Simulation summary

Q: What does DFT-r2SCAN give for ScBi₂SbS₆ in P1 (uniaxial strain ε = -1.2% along [001])?
A: The static ε_r is 30.8.

Task: estimate the DFT-r2SCAN result for Sc₂Ti₄In₃C₃ in C2/c.
Answer: atomic volume 16.0 Å3/atom

Q: What does DFT-r2SCAN give for Ba₂In₂Sn₃ in C2/m?
A: The occupation n_5s per Sn atom is 1.5, the occupied Sn 5s band centre relative to E_F is -7.18 eV, the occupation n_5p per Sn atom is 2.9 and the occupied Sn 5p band centre relative to E_F is -2.55 eV.

Q: What does r²SCAN with HSE06 band edges give for N on S's site in Sr3B2S6 in C2/c (site 8f at 0.07 0.2 0.93, in the growth that favours it most)?
A: The defect formation energy at the valence band maximum (q = +1) is 2.73 eV, the defect formation energy at the valence band maximum (q = 0) is 3.62 eV and the defect formation energy at the valence band maximum (q = -1) is 4.92 eV.

Q: What does DFT-r2SCAN give for BeAl₂Te₄ in I4̄?
A: The direction-averaged optical dielectric constant is 7.113, the direction-averaged n(0) is 2.667 and the birefringence n_∥ − n_⊥ relative to the optic axis is 0.002.

Task: estimate the DFT-r2SCAN result for KBe2B3O7 in C2/c (at 600 K).
Answer: volumetric heat capacity at constant volume 3.12 MJ/(m³ K)

Q: What does DFT-HSE06 give for CuCdSi₃Sb₅ in P1?
A: The calculated E_g (direct) is 0.81 eV.

Task: estimate the DFT-HSE06 result for Li₃YSc₂S₃Te₃ in P31m (under biaxial strain of -1.6% in the (101̄0) plane).
Answer: lattice constant c 6.780 angstrom, mass per unit volume 3.894 g cm⁻³, average nearest-neighbour interatomic distance 2.501 angstrom, smallest first-neighbour distance of sulfur 2.349 angstrom, longest S–X distance (X = first-shell neighbor) 2.718 angstrom and out-of-plane strain ε_⊥ for the (101̄0) orientation 1.023 %